Calculated properties

We ran DFT-HSE06 on Cd4HgSTe4 (R3m) and found that its theoretical minimum direct energy gap is 0.727 eV and its hole effective mass (harmonic mean over directions) is 0.196 m0.
We ran r2SCAN+rVV10 on C11H9ClN4OS2 (P-1) and found that its energy spacing of the two uppermost valence bands is 0.18 eV.
We ran r2SCAN+rVV10 on the (0001) surface of Bi3Te4 (R-3m) and found that its electron work function is 4.4 eV.
We ran DFT-r2SCAN on SrAu3 (Pnma) and found that its shortest Au–Au bond length is 2.74 Å and its nearest-neighbour Sr–Au distance is 3.13 Å.
We ran r2SCAN+rVV10 on Tl3SbS4 (P-1) and found that its average net Bader charge per Tl atom is 0.61 e, its average net Bader charge per Sb atom is 1.63 e and its average net Bader charge per S atom is -0.86 e.
We ran r2SCAN+rVV10 on C14H18N12NiO8 (P-1) and found that its site-resolved magnetic moment (Ni) is 1.66 μB.
When Rh6Cu3Sn2Si (Immm) is calculated with optPBE-vdW, the cell volume per atom is 14 Å^3/atom.
When Mg2MoO4 (P4_122) is calculated with DFT-r2SCAN, the magnetic ordering temperature in the mean-field approximation is 527 K, the Curie–Weiss temperature is -554 K, the magnon bandwidth W is 151 meV, the maximum magnon velocity is 50 km s⁻¹ and the smallest spin wave velocity is 13 km s⁻¹.